SCAN gives La4SnSiGe4 (P4/m, tetragonal) (remark: doubtful) a density of electronic states g(E) within roughly 0.2 eV on either side of the Fermi level of 0.434 states/eV per atom.

DFT-r2SCAN predicts that LaIn3 (Pm-3m) has a superconducting Tc (mu* = 0.10) of 2.1 K and a superconducting Tc (mu* = 0.16) of 0.82 K.

MACE-MPA-0 (machine-learned potential) gives WMn4 (I4/m) (remark: doubtful: it relaxed to a cell whose proportions differ from the given one's by over 8%; without LO-TO splitting) a highest phonon wavenumber at q = 0 (without LO–TO splitting) of 201 cm⁻¹.

DFT-r2SCAN gives intermetallic MnRu2Zn (P4/mmm, tetragonal) a manganese 3d density of states at the Fermi energy per eV per manganese atom of 0.21, a ruthenium 4d density of states at the Fermi energy per eV per ruthenium atom of 0.53 and a zinc 3d density of states at the Fermi energy per eV per zinc atom of 0.022.